GaTiSbO<sub>6</sub> [P4<sub>2</sub>nm, tetragonal] | DFT-r2SCAN | largest component of the Pockels tensor 1.87 pm/V | (n³r)_max 23.2 pm/V | highest n³r normalized by the relative permittivity in the field direction 1.09 pm/V
Nd3CuSiS7 [P63] | DFT-r2SCAN | largest component of the Pockels tensor 1.17 pm/V | (n³r)_max 19.5 pm/V | highest n³r normalized by the relative permittivity in the field direction 1.26 pm/V
ZnIn2SnO6 [R3] | DFT-r2SCAN | largest component of the Pockels tensor 2.16 pm/V | (n³r)_max 20.0 pm/V | highest n³r normalized by the relative permittivity in the field direction 1.29 pm/V
Na<sub>2</sub>NiO<sub>2</sub> [Cmc2<sub>1</sub>, orthorhombic] | r2SCAN and r2SCAN+U | largest component of the Pockels tensor 1.56 pm/V | (n³r)_max 13.4 pm/V | highest n³r normalized by the relative permittivity in the field direction 1.60 pm/V